Experimentally, unstrained Zn2SiO4 (willemite, R-3) has a band gap of 5.4 eV. At the HSE06 level, wadsleyite-type zinc silicate (-3% equibiaxial strain in (001)) shows a calculated direct band gap of 4.473 eV, a strain-induced change in total energy of 18.28 meV atom⁻¹ and a half-trace of the in-plane stress tensor (compression negative) of -10.14 GPa.